According to r²SCAN, CaY$_5$Mg$_6$ (Immm, no. 71) has a heat of formation of -0.10 eV atom⁻¹.
At the WC level, Mg$_3$Y$_4$Sn (R$\bar{3}$m, no. 166) (remark: doubtful: it includes the strain energy of another functional's geometry) shows a heat of formation of -0.31 eV atom⁻¹.